Within DFT-r2SCAN, NaBa4Bi3O11 (space group I4mm) is found to have a total spin moment of 0.00 μB per formula unit.